Calculated properties

Sb (antimony) (Cmce, orthorhombic) was studied in hybrid DFT (HSE06), where its theoretical Eg (monolayer) equals 0.65 eV.
Within hybrid DFT (HSE06), PbSnI4 (C2/m, monoclinic) is found to have a theoretical Eg (monolayer) of 2.82 eV.
AgAuI2Cl2 (C2/c, monoclinic) was studied in hybrid DFT (HSE06), where its theoretical Eg (monolayer) equals 1.73 eV.
Within hybrid DFT (HSE06), Pd(AsF6)2 (P-1, triclinic) is found to have a theoretical Eg (monolayer) of 4.29 eV.